{"formula": "CaMg2MoN4", "sg": "Pmn2_1, No. 31", "xc": "r2SCAN", "n (E ∥ a)": 2.233, "refractive index for light polarized along the b axis": 2.186, "refractive index for light polarized along the c axis": 2.243}
{"formula": "Na2NiO2", "sg": "Cmc2_1, No. 36", "xc": "r²SCAN and r²SCAN+U", "n (E ∥ a)": 2.210, "refractive index for light polarized along the b axis": 1.878, "refractive index for light polarized along the c axis": 1.884}
{"formula": "Li7TaO6", "sg": "R3, No. 146", "xc": "r2SCAN", "ordinary refractive index": 1.786, "refractive index for light polarized along the c axis": 1.824}
{"formula": "YAlO3", "sg": "Pmc21", "xc": "r2SCAN", "n (E ∥ a)": 1.946, "refractive index for light polarized along the b axis": 1.899, "refractive index for light polarized along the c axis": 1.929, "measured": "YAlO3 (Pnma): refractive index 1.95; YAlO3 (perovskite): refractive index 1.94 (emission peak 347 nm)"}
{"formula": "NbOBr2", "sg": "C2", "xc": "r2SCAN", "refractive index for light polarized at θ = 75° from z and φ = 0° from x": 2.045, "refractive index for light polarized along the b axis": 2.303, "refractive index for light polarized along the c axis": 2.607}
{"formula": "Mg2GaSbO6", "sg": "R3, No. 146", "xc": "r2SCAN", "ordinary refractive index": 1.914, "refractive index for light polarized along the c axis": 1.918}
{"formula": "Ag3PS4 (silver orthothiophosphate)", "sg": "Pmn2_1, No. 31", "xc": "r2SCAN", "n (E ∥ a)": 2.521, "refractive index for light polarized along the b axis": 2.521, "refractive index for light polarized along the c axis": 2.572}
{"formula": "Cd4BeSe5", "sg": "I-4", "xc": "r2SCAN", "ordinary refractive index": 2.520, "refractive index for light polarized along the c axis": 2.531}
{"formula": "Cu3TaTe3S", "sg": "R3m", "xc": "r2SCAN", "ordinary refractive index": 2.904, "refractive index for light polarized along the c axis": 2.767}
{"formula": "Ga4GeS7", "sg": "Pc, No. 7", "xc": "r2SCAN", "refractive index for light polarized along the b axis": 2.248, "refractive index for light polarized at θ = 86° from z and φ = 0° from x": 2.365, "refractive index for light polarized at θ = 4° from z and φ = 180° from x": 2.399}
{"formula": "Mg2SiSe4", "sg": "I-42m, No. 121", "xc": "r2SCAN", "ordinary refractive index": 2.149, "refractive index for light polarized along the c axis": 2.152}